Calculated properties

Calculations on HfCu4Al8 (space group I4/mmm) with r2SCAN meta-GGA yield a reflectance at 450 nm of 60 %, a reflectance at 550 nm of 64 %, a reflectance at 633 nm of 65 % and a reflectance at 650 nm of 65 %. Calculations on Cl3LiPb (space group R3c, No. 161) with r2SCAN meta-GGA yield an average volume per atom of 25 Å³ per atom. With WC+SOC, we obtain for a two-dimensional (2D) nanosheet of Mo2S2SeTe a theoretical VBM–CBM gap of 1.2 eV. With r2SCAN meta-GGA, we obtain for Ni3Sn4 (space group C2/m, No. 12) an energy of the highest-frequency phonon mode of 30 meV. Calculations on Li2O6PbRh2 (space group C2/m, No. 12) with r2SCAN meta-GGA yield an energy above the hull (EAH) of 77 meV atom⁻¹, a cohesive energy (E_coh) of 4.38 eV atom⁻¹, a theoretical density of 6.76 g/cm3 and a formation energy with SOC of -1.275 eV atom⁻¹. With r2SCAN+U shifted to the HSE06 gap, we obtain for Na3Li3MnCl8 (space group R-3m) a long-wavelength index of refraction of 1.65, a high-frequency dielectric constant of 2.73, a real refractive index (589 nm) of 1.67, a birefringence Δn at long wavelengths of 0.003, a 589 nm birefringence of 0.004 and an Abbe number (ν_d) of 50. Calculations on AgCdCl6 (space group P-1, No. 2) with HSE06 hybrid DFT yield a magnitude of the largest Ag magnetic moment within atomic spheres of 0.42 μB and a magnitude of the largest Cl magnetic moment within atomic spheres of 0.13 μB. With SevenNet-0 (machine-learned potential), we obtain for Rb2CaZn2S4 (space group C2/m) an E_form of -1.3 eV atom⁻¹. Calculations on C3Ga3W2Zr4 (space group C2/c, No. 15) with r2SCAN meta-GGA yield a zirconium 4d density of states at the Fermi energy per eV per zirconium atom of 0.45, a tungsten 5d density of states at the Fermi energy per eV per tungsten atom of 0.47, a gallium 4s density of states at the Fermi energy per eV per gallium atom of 0.014, a gallium 4p density of states at the Fermi energy per eV per gallium atom of 0.16 and a carbon 2p density of states at the Fermi energy per eV per carbon atom of 0.058. With r2SCAN meta-GGA, we obtain for ScAg4In (space group P6/mmm) an average Bader volume of Sc of 12.0 Å³, an average Bader volume of Ag of 20.4 Å³ and an average Bader volume of In of 21.7 Å³. With r2SCAN meta-GGA, we obtain for a (001) slab of CuFeGe2Mn (space group Pmma, No. 51) (Fe-terminated, with Ge beneath) an electron work function of 4.5 eV. Calculations on BaTiRuP2 (space group I-4m2) with r2SCAN meta-GGA yield a volume-normalised absorption cross-section of a small spherical particle in water over 400–700 nm of 16 μm²/μm³ and a volume-normalised absorption cross-section of a small spherical particle in water over 700–1350 nm of 6.8 μm²/μm³. Calculations on Ca2IrGa2 (space group C2/m) with r2SCAN meta-GGA yield a theoretical VBM–CBM gap of 0.0 eV. With r2SCAN + SOC, we obtain for KSe3 (space group C2, No. 5) (remark: The undoped crystal's own electrons and holes change the coefficient by 10 μV/K or more up to 10¹⁸ per cm³ at 600 K and up to 10¹⁹ at 900 K, and the second set's often at heavier doping and lower temperature too. Those values, of which some even have their sign reversed, hang on the gap, and on giving electrons and holes the same relaxation time. r2SCAN usually makes a gap too narrow. HSE06 gives these bands a gap of 1.12 eV) an intrinsic conductivity normalised by the scattering time τ along the axis of highest σ at 300 K of 1e-05 ×10¹⁸ per Ω m s, an intrinsic conductivity normalised by the scattering time τ along the axis of highest σ at 600 K of 0.017 ×10¹⁸ per Ω m s, an intrinsic conductivity normalised by the scattering time τ along the axis of highest σ at 900 K of 0.25 ×10¹⁸ per Ω m s, a σ/τ (no doping, second principal direction, T = 300 K) of 5.2e-06 ×10¹⁸ per Ω m s, a σ/τ (no doping, second principal direction, T = 600 K) of 0.0075 ×10¹⁸ per Ω m s and a σ/τ (no doping, second principal direction, T = 900 K) of 0.11 ×10¹⁸ per Ω m s. With r2SCAN meta-GGA, we obtain for Pt5GeSb (space group P4/mmm) (remark: metallic, and in good metals electrons carry most of the heat) a ratio of bulk modulus to shear modulus of 8.26, a longitudinal speed of sound of 3.76 km s⁻¹, a shear wave velocity of 1.21 km s⁻¹, a v_m of 1.38 km s⁻¹, a θ_D of 161 K and a minimum lattice thermal conductivity κ_min of 0.53 W/m-K. Calculations on Co2FeNi2 (space group P-1, No. 2) with GGA-PBEsol yield a total magnetic moment per atom of 1.4 Bohr magnetons per atom.